Formula & Case & Theory & d$_{max}$ from S to its first coordination shell [angstrom] & out-of-plane strain normal to (010) [%] \\
\hline
orpiment (arsenic(III) sulfide) & (010) in-plane biaxial strain of -1% & r2SCAN+D3(BJ) & 2.291 & 0.476 \\